First-principles data

## CaBe2Ge2-type GdIr₂Si₂
r2SCAN results
width of hyperbolic range: 0.00 eV
mean interband ε2 from 800 to 2500 nm: 32

## Ba2Pd4GaAs3 [P-4m2]
r2SCAN results
width of hyperbolic range: 0.00 eV
mean interband ε2 from 800 to 2500 nm: 31

## Sr₂NiPtAl₄ [Amm2]
r2SCAN results
width of hyperbolic range: 0.00 eV
mean interband ε2 from 800 to 2500 nm: 31

## Ca₂PtZn₇ [P-4m2]
r2SCAN results
width of hyperbolic range: 0.00 eV
mean interband ε2 from 800 to 2500 nm: 56

## Mg₄In₂Ga₅ [P2/m]
r2SCAN results
width of hyperbolic range: 0.00 eV
mean interband ε2 from 800 to 2500 nm: 88

## SrRuGa₆ [P4/mmm]
r2SCAN results
width of hyperbolic range: 0.00 eV
mean interband ε2 from 800 to 2500 nm: 43

## SrCa₂YAu₄ [R-3m]
r2SCAN results
width of hyperbolic range: 0.00 eV
mean interband ε2 from 800 to 2500 nm: 24

## MgRh4Zn3 [R-3m]
r2SCAN results
width of hyperbolic range: 0.00 eV
mean interband ε2 from 800 to 2500 nm: 18

## MnFe₂ [I4/mmm]
r2SCAN results
width of hyperbolic range: 0.00 eV
mean interband ε2 from 800 to 2500 nm: 56

## Ti₆IrN₄ [Cmcm]
r2SCAN results
width of hyperbolic range: 0.00 eV
mean interband ε2 from 800 to 2500 nm: 38

## Ni₈Si₂As [Immm]
r2SCAN results
width of hyperbolic range: 0.00 eV
mean interband ε2 from 800 to 2500 nm: 50

## Ca2PtAl3 [P63/mmc]
r2SCAN results
width of hyperbolic range: 0.00 eV
mean interband ε2 from 800 to 2500 nm: 24

## MgIn₄Ga [C2/m]
r2SCAN results
width of hyperbolic range: 0.00 eV
mean interband ε2 from 800 to 2500 nm: 88

## Rh₃Zn₅ [I4/mmm]
r2SCAN results
width of hyperbolic range: 0.00 eV
mean interband ε2 from 800 to 2500 nm: 28

## Hf₂NbMn [P4/mmm]
r2SCAN results
width of hyperbolic range: 0.00 eV
mean interband ε2 from 800 to 2500 nm: 49

## Mg2NiRh [P4/mmm]
r2SCAN results
width of hyperbolic range: 0.00 eV
mean interband ε2 from 800 to 2500 nm: 32

## PdIn3 [Pnma]
r2SCAN results
width of hyperbolic range: 0.00 eV
mean interband ε2 from 800 to 2500 nm: 61

## CaIrIn5 [P4/mmm]
r2SCAN results
width of hyperbolic range: 0.00 eV
mean interband ε2 from 800 to 2500 nm: 35

## Ti2Ni2Zn3 [R-3m]
r2SCAN results
width of hyperbolic range: 0.00 eV
mean interband ε2 from 800 to 2500 nm: 35

## Mg₅Ir₃ [Cmmm]
r2SCAN results
width of hyperbolic range: 0.00 eV
mean interband ε2 from 800 to 2500 nm: 43

## Sr2Pd15Au2 [R-3m]
r2SCAN results
width of hyperbolic range: 0.00 eV
mean interband ε2 from 800 to 2500 nm: 43

## CaAg₄Zn₂Al [R-3m]
r2SCAN results
width of hyperbolic range: 0.00 eV
mean interband ε2 from 800 to 2500 nm: 30

## Mg₄Pd₃ [R-3]
r2SCAN results
width of hyperbolic range: 0.00 eV
mean interband ε2 from 800 to 2500 nm: 27

## Rb3Pb2CeS6 [C2/m]
r2SCAN+rVV10 results
width of hyperbolic range: 0.39 eV
mean interband ε2 from 800 to 2500 nm: 1.7